Simulation summary

Ni₄Ge₃Si (space group Pm, no. 6)
functional: r²SCAN
cell volume: 103.6 Å³
number of formula units Z: 1

MgBeGe₂P₄ (space group C2, no. 5)
functional: PBEsol
unit cell volume: 312.6 Å³
number of formula units Z: 2

Nb₂CrCu (space group Fm3̄m, no. 225)
functional: PBEsol
volume of the unit cell: 233.4 Å³
number of atoms in the cell: 16
volume per atom: 14.59 Å³

D022 TiAl₃ (space group I4/mmm, no. 139)
functional: PBEsol
cell volume V (Z = 2): 124.6 Å³
volume per atom: 15.58 Å³